Calculated properties

At the BEEF-vdW level, sulfur substituting for tellurium in SbSc5Te4 (I4/m) (site fraction 1/12) shows a density of states N(E) averaged over approximately E_F ± 0.4 eV of 0.681 states/eV per atom.
According to r²SCAN, LaZn (R-3m) has a density of states N(E) averaged over approximately E_F ± 0.4 eV of 0.930 states/eV per atom.